DFT results

Q: What does r2SCAN+rVV10 give for amorphous Ta$_{0.72}$Al$_{0.28}$O$_{x}$ (remark: a learned potential made the glass)?
A: The constant-volume specific heat (harmonic approximation, 100 K) is 0.138 J/g·K, the constant-volume specific heat (harmonic approximation, 150 K) is 0.205 J/g·K, the constant-volume specific heat (harmonic approximation, 200 K) is 0.259 J/g·K, the constant-volume specific heat (harmonic approximation, 250 K) is 0.300 J/g·K, the constant-volume specific heat (harmonic approximation, 300 K) is 0.332 J/g·K and the constant-volume specific heat (harmonic approximation, 400 K) is 0.375 J/g·K.

Task: estimate the r2SCAN+rVV10 result for amorphous silicon-carbon-nitrogen (46 at.% Si, 20 at.% C and 34 at.% N, mass density 2.736 g cm⁻³) (remark: a learned potential made the glass; the glass is under strong stress).
Answer: constant-volume specific heat (harmonic approximation, 500 K) 0.992 J/g·K and constant-volume specific heat (harmonic approximation, 600 K) 1.06 J/g·K

Task: estimate the r2SCAN+rVV10 result for amorphous Si$_{0.68}$Mg$_{0.32}$O$_{x}$ (remark: a learned potential made the glass).
Answer: constant-volume specific heat (harmonic approximation, 500 K) 1.00 J/g·K and constant-volume specific heat (harmonic approximation, 600 K) 1.06 J/g·K

Q: What does r2SCAN+rVV10 give for amorphous Ge–As–Se (31 at.% Ge, 14 at.% As and 55 at.% Se) (remark: a learned potential made the glass)?
A: The constant-volume specific heat (harmonic approximation, 100 K) is 0.219 J/g·K, the constant-volume specific heat (harmonic approximation, 150 K) is 0.266 J/g·K, the constant-volume specific heat (harmonic approximation, 200 K) is 0.289 J/g·K, the constant-volume specific heat (harmonic approximation, 250 K) is 0.301 J/g·K, the constant-volume specific heat (harmonic approximation, 300 K) is 0.308 J/g·K and the constant-volume specific heat (harmonic approximation, 400 K) is 0.316 J/g·K.